Computed values

CaCo₃As₂ in C2/m by r²SCAN -> mean net atomic charge of Ca from Bader analysis 1.40 e, mean net atomic charge of Co from Bader analysis 0.11 e, mean net atomic charge of As from Bader analysis -0.86 e
Hf₆RhAl₂ in P-62m by r²SCAN -> shortest Hf–Rh distance 2.65 angstrom, shortest Hf–Al distance 2.93 angstrom
Ag₂CuAsS₄ in I-4, sulfur-site vacancy, in the growth that favours it most by r2SCAN with HSE06 band edges (remark: further charges may be stable) -> defect formation enthalpy with the Fermi energy at midgap 0.74 eV
FeCu3 in P4/mmm by r²SCAN -> mean net atomic charge of Fe from Bader analysis 0.28 e, mean net atomic charge of Cu from Bader analysis -0.09 e
C₇H₁₄INaO₆ in C222₁ by r2SCAN+rVV10 -> hole eff. mass (b direction) 5.2 m₀, a-axis hole effective mass 16 m₀
Rb₂(PF₆)Cl in C2/m by r²SCAN -> m_e* at 2° from a 0.52 m₀, m_e* perpendicular to that axis 0.54 m₀
La2Al3Sn3 in Pmmm by r²SCAN -> mean net atomic charge of La from Bader analysis 1.20 e, mean net atomic charge of Al from Bader analysis -0.15 e, mean net atomic charge of Sn from Bader analysis -0.65 e
half-Heusler TiFeSb by PBEsol+DMFT at 600 K with a fixed double counting -> minimum of the magnetic-ion character at the VBM and at the CBM (DMFT, 0 if gapless or if the gap is set by a wide band) 0.00 %, mean persistent Fe moment (DMFT) 0.97 μB
Sr₂Ir₂Al in C2/c by r²SCAN -> total DOS at the Fermi energy calculated with SOC 0.49 per eV per atom
double perovskite barium manganese tungstate by r2SCAN+U -> rms atomic displacement of barium per Cartesian direction at 298 K 0.081 angstrom, rms atomic displacement of manganese per Cartesian direction at 298 K 0.073 angstrom, rms atomic displacement of tungsten per Cartesian direction at 298 K 0.056 angstrom, rms atomic displacement of oxygen per Cartesian direction at 298 K 0.094 angstrom
CdSbS₂Br in C2/m by r²SCAN -> high-frequency relative permittivity 7.24, ionic contribution to the dielectric constant 27.2, RI 2.69, birefringence 0.557, reflectance in the transparent region below the gap 0.210, α_e 20.4 Å³ per formula unit
orthorhombic copper metagermanate by r2SCAN+rVV10 -> number of electrons in occupied 3d states per Cu atom 9.2, Cu 3d-band center vs. VBM (occupied states) -1.89 eV, number of electrons in occupied 4s states per Ge atom 0.5, Ge 4s-band center vs. VBM (occupied states) -8.53 eV, number of electrons in occupied 4p states per Ge atom 1.0, Ge 4p-band center vs. VBM (occupied states) -5.49 eV